DFT results

1. SrPtSeO6 (P312): r2SCAN+SOC magnitude of the valence-band spin splitting 290 meV, conduction band spin-splitting energy 230 meV